Simulation summary

Compound	Symmetry	Theory	Result
P$_{3}$Re$_{2}$Ru	No. 62	r2SCAN+rVV10	unit cell volume (Z = 4) 324.2 Å³
In4AuSb5	Imm2	r²SCAN	unit cell volume 679.0 Å³; number of formula units Z 2
Sb$_{7}$Se$_{17}$Ti$_{4}$	No. 1	r2SCAN+D4	unit cell volume 1540 Å³; number of formula units Z 2; volume per atom 27.50 Å³
Ca$_{3}$Pt$_{2}$	No. 12	r²SCAN	unit cell volume (20 atoms) 511.4 Å³
Bi2GeSe5	Pm	r2SCAN+rVV10	unit cell volume (Z = 2) 458.6 Å³
TaGe	I-4m2	PBE+SOC	unit cell volume 72.53 Å³; number of formula units Z 2
zinc-blende ZnS	F-43m	PBEsol	unit cell volume 153.7 Å³; number of formula units Z 4
SeTeZr	No. 164	LDA	unit cell volume 158.0 Å³; number of atoms in the cell 6
K$_{2}$S$_{3}$Se$_{3}$W$_{6}$	No. 147	r2SCAN+rVV10	unit cell volume (28 atoms) 611.5 Å³
BrMgSbSe$_{2}$	No. 12	PBEsol	unit cell volume 508.6 Å³; number of formula units Z 4
L12 PdPt$_{3}$	-	WC	unit cell volume (Z = 1) 59.96 Å³; volume per atom 14.99 Å³
Sn6CO2	P-31m	mBEEF	unit cell volume (Z = 1) 180.2 Å³; volume per atom 20.02 Å³
CuAu-ordered copper gallium telluride	-	mBEEF	unit cell volume 107.9 Å³; number of formula units Z 1; volume per atom 26.96 Å³
tetragonal Tl2201	-	PET-OMAD-S (machine-learned potential)	unit cell volume (Z = 2) 344.2 Å³
Fe$_{3}$Sn	No. 221	OFR2	unit cell volume 53.42 Å³; number of atoms in the cell 4
ordered Ga$_{1.5}$Al$_{0.5}$O$_{3}$	No. 8	MACE-MPA-0 (machine-learned potential)	unit cell volume (20 atoms) 213.2 Å³
gallium ferrite	No. 148	HSE06	unit cell volume (hexagonal axes, Z = 6) 297.0 Å³
fluorite-type nickel disilicide	-	PBEsol	unit cell volume (12 atoms) 156.5 Å³
Sr4Ru2CoNiSi4	I-42m	r2SCAN-L	unit cell volume (24 atoms) 575.8 Å³; volume per atom 23.99 Å³
zinc fluoroborate	No. 147	r2SCAN+rVV10	unit cell volume (11 atoms) 126.1 Å³
InSn	No. 194	PBE	unit cell volume 120.8 Å³; number of formula units Z 2
Hf5Pd3	P4/mmm	HSE06	unit cell volume (Z = 1) 154.6 Å³
Al$_{6}$AsN$_{4}$P	No. 8	r²SCAN	unit cell volume (Z = 2) 316.5 Å³
AgMo	No. 67	PET-MAD-S 1.6 (machine-learned potential)	unit cell volume 132.5 Å³; number of atoms in the cell 8
Ga2HfTe4	R-3m	r²SCAN	unit cell volume (hexagonal axes) 685.2 Å³; number of atoms in the cell 21
chalcopyrite LiInSe2	I-42d	r²SCAN	unit cell volume 420.6 Å³; number of atoms in the cell 16; volume per atom 26.29 Å³
cadmium tin arsenide	No. 115	r2SCAN+rVV10	unit cell volume (4 atoms) 111.7 Å³
Ag$_{2}$AlSc	No. 225	r2SCAN+rVV10	unit cell volume 278.9 Å³; number of atoms in the cell 16
GeIrMo	No. 216	PET-MAD-S 1.6 (machine-learned potential)	unit cell volume 206.9 Å³; number of formula units Z 4
Pt2B	P63/mmc	HSE06	unit cell volume 75.93 Å³; number of atoms in the cell 6
Ge$_{2}$SSe$_{3}$Sn$_{2}$	No. 6	rev-vdW-DF2	unit cell volume 199.3 Å³; number of formula units Z 1; volume per atom 24.92 Å³
F$_{6}$NiPb	No. 148	HSE06	unit cell volume (hexagonal axes, 24 atoms) 348.7 Å³; volume per atom 14.53 Å³